DFT-LDA predicts that LiSbSe2 [R-3m] has a V/N of 22 Å3/atom.
r²SCAN+rVV10 predicts that NaLiTl2I4 [P2/m] has a V/N of 36 Å3/atom.
r²SCAN+rVV10 gives 1L molybdenum diselenide supported on nickel(100) a work of separation without relaxation of 1.430 J m⁻², a monolayer–substrate separation of 2.179 Å, a work function Φ of the contact of 5.070 eV and a change in vacuum level upon adsorption of the 2D material of -0.508 eV.
DFT (r2SCAN) predicts that Ba2TaNb4O9 [P4/mmm] has a spectral width of the indefinite-permittivity range of 0.51 eV and a mean imaginary dielectric constant ε₂ due to interband transitions at wavelengths of 800 to 2500 nm of 7.5.